DFT results

1. beta-pyrochlore CsOs2O6: r2SCAN+D4 atomic volume 14.5 A^3/atom
2. orthorhombic ScFe10Si2 in Immm, #71: DFT-r2SCAN PDOS(EF) of scandium 3d orbitals per eV per atom of Sc 0.50, PDOS(EF) of iron 3d orbitals per eV per atom of Fe 0.50, PDOS(EF) of silicon 3p orbitals per eV per atom of Si 0.32
3. trigonal SmCrTeO6 in P-31c, #163: r2SCAN+U atomic volume 12.7 A^3/atom
4. monoclinic Ti2NbAl9 in C2/m, #12, under biaxial strain of +3% in the (001) plane: PET-MAD-S 1.6 (machine-learned potential) strain energy 18.50 meV/atom, half-trace of the in-plane stress tensor (compression negative) 6.045 GPa
5. orthorhombic silver aluminum sulfide in Amm2, #38: SOGGA power reflection coefficient at 589 nm 23.91 %, RI at 589 nm 2.895, extinction coefficient κ (λ = 589 nm) 0.223, RI at 193 nm 2.318, extinction coefficient κ (λ = 193 nm) 1.883 [lab value: AgAlS2 (chalcopyrite, I-42d): refractive index 2.3]
6. hexagonal BaIn2P2 in P6_3/mmc, #194, evaluated at temperature T = 600 K: r2SCAN+rVV10 κ_lat 3.4 W/(m K), isotopically pure κph 3.4 W/(m K), κL at 100 nm grain size 2.2 W/(m K), phononic thermal diffusivity 2.3 mm²/s, volumetric heat capacity at constant volume 1.47 MJ/(m³ K), heat-capacity-weighted anharmonic phonon linewidth as a percentage of frequency 2.7
7. ZrAg4Zn5 in P4/mmm: DFT-r2SCAN atomic volume 16.1 A^3/atom
8. trigonal CaScNpO6 in P-31c, #163: r2SCAN shifted to the HSE06 gap lowest photon energy with direct absorption coefficient α_dir ≥ 1 μm⁻¹ 3.23 eV, calculated absorption onset energy minus bandgap 0.16 eV, lowest photon energy with direct absorption coefficient α_dir ≥ 10 μm⁻¹ 4.12 eV, direct-transition absorption coefficient α(589 nm) 0.00 per μm, ideal solar cell efficiency for a 0.5 μm thick absorber with direct absorption only 2.3 %
9. cubic Mn3Se4 in Fd-3m, #227: MS2 (remark: doubtful: it includes the strain energy of another functional's geometry) enthalpy of formation -0.58 eV atom⁻¹
10. tetragonal V3Cr2Mn in P4/mmm, #123: DFT-r2SCAN interband contribution to ε2 at 0.5 eV 39, interband contribution to ε2 at 0.75 eV 27, interband contribution to ε2 at 1 eV 27, interband contribution to ε2 at 1.25 eV 15, interband contribution to ε2 at 1.5 eV 16, interband contribution to ε2 at 2 eV 23
11. tetragonal Sc5Rh4Pd in P4/mmm, #123, with the lattice vectors of Sc5Co4Pd: DFT-r2SCAN calculated Eg 0.00 eV
12. amorphous Co0.6P0.2Zr0.15Si0.05: DFT-r2SCAN (remark: a learned potential made the glass; this method failed its lab check) κ_lat at T = 300 K 0.70 W/(m K)
13. La2OS2 in Cmc21: DFT-r2SCAN F_vib including zero-point energy at 50 K 36 meV/atom, F_vib including zero-point energy at 100 K 33 meV/atom, F_vib including zero-point energy at 200 K 16 meV/atom, F_vib including zero-point energy at 298 K -11 meV/atom, F_vib including zero-point energy at 600 K -137 meV/atom, F_vib including zero-point energy at 1000 K -362 meV/atom
14. monoclinic Sr2MnCmO6 in P2_1/c, #14: r2SCAN+U magnetic moment on the manganese atom 2.84 μ_B, local magnetic moment on Cm 5.58 μ_B
15. CoTeBr in R3m: r2SCAN+rVV10 shifted to the HSE06 gap ordinary refractive index at 589 nm 3.54, index of refraction along c at a wavelength of 589 nm 2.87
16. cubic perovskite lead zirconate, conduction electrons: r2SCAN + SOC Seebeck coefficient (1e+18 cm⁻³ doping, 300 K) -447 μV/K, Seebeck coefficient (1e+19 cm⁻³ doping, 300 K) -254 μV/K, Seebeck coefficient (1e+20 cm⁻³ doping, 300 K) -94 μV/K, Seebeck coefficient (1e+21 cm⁻³ doping, 300 K) -25 μV/K